{"formula": "Cd4OS3", "sg": "Pmn21", "xc": "r²SCAN", "refractive index for polarisation parallel to the a-axis": 2.349, "refractive index nb (E ∥ b)": 2.359, "refractive index for polarisation parallel to the c-axis": 2.381}
{"formula": "Ba3CaPdO6", "sg": "R-3c", "case": "at 600 K", "xc": "r²SCAN", "cubic anharmonic force as a percentage of the harmonic force at classical thermal displacements": 22, "percent 4-phonon contribution to τ⁻¹ of heat-carrying phonons": 7, "off-diagonal contribution to lattice thermal conductivity in percent": 14}
{"formula": "Ta2RhAu", "sg": "I4/mmm", "xc": "r²SCAN", "electronic density of states at the Fermi level N(EF) [per eV per atom]": 0.60}
{"formula": "La2Pt2In", "sg": "P4/mbm", "xc": "r²SCAN", "absorption cross section per unit volume of a small sphere in water from 400 to 700 nm [μm²/μm³]": 17, "absorption cross section per unit volume of a small sphere in water from 700 to 1350 nm [μm²/μm³]": 7.5}